compound & symmetry & method & remark & result \\
\hline
In3Al13S21 & Cm & r2SCAN & - & unit cell volume 3448 Å³; number of atoms in the cell 148 \\
MgYZnGe$_2$ (magnesium yttrium zinc germanide) & P3m1, #156 & r2SCAN & - & unit cell volume 107.4 Å³; number of atoms in the cell 5 \\
ordered KCl$_{0.5}$Br$_{0.5}$ & R-3m, #166 & WC & - & volume of the unit cell (hexagonal axes, 12 atoms) 397.2 Å³ \\
LaNiSb (lanthanum nickel antimonide) & F-43m, #216 & r2SCAN & - & cell volume V 287.9 Å³; number of atoms in the cell 12 \\
tetragonal SrCuO$_2$ & - & r2SCAN+U & - & volume of the unit cell (Z = 1) 52.84 Å³ \\
GaTe (gallium telluride) & C2/m, #12 & r2SCAN+rVV10 & - & volume of the unit cell 261.9 Å³; number of formula units Z 4; volume per atom 32.74 Å³ \\
Zr2OsCo & R-3m & SevenNet-0 (machine-learned potential) & not the ground state & volume of the conventional unit cell (hexagonal axes, 12 atoms) 207.5 Å³; volume per atom 17.29 Å³ \\
Li$_2$SnWS$_6$ (lithium tin tungsten sulfide) & R3, #146 & PBE & - & volume of the unit cell (hexagonal axes, Z = 3) 669.4 Å³ \\
half-Heusler HfIrBi & F-43m, #216 & N12 & - & cell volume 258.6 Å³; number of formula units Z 4 \\
Y-Pd-Sn compound YPdSn & F-43m, #216 & MACE-MPA-0 (machine-learned potential) & - & unit cell volume (Z = 4) 300.3 Å³ \\
L12 ZrPt3 & Pm-3m & MACE-MPA-0 (machine-learned potential) & - & unit cell volume 66.37 Å³; number of formula units Z 1 \\
MnFeNi2 & Pmmm & PET-OMat-S (machine-learned potential) & - & cell volume (4 atoms) 46.85 Å³ \\
Bi2MoO5 & Pc & r2SCAN+rVV10 & - & unit-cell volume 1214 Å³; number of formula units Z 10; volume per atom 15.18 Å³ \\
Li$_6$Hf$_2$O$_7$ (lithium hafnium oxide) & C2/c, #15 & PET-OMat-S (machine-learned potential) & - & unit cell volume (Z = 4) 623.5 Å³ \\
SrCa$_2$Si (strontium calcium silicide) & P4/mmm, #123 & LDA & - & cell volume 125.2 Å³; number of formula units Z 1 \\
FeV$_2$N$_3$ (iron vanadium nitride) & P-6m2, #187 & r2SCAN & - & unit cell volume (12 atoms) 101.6 Å³ \\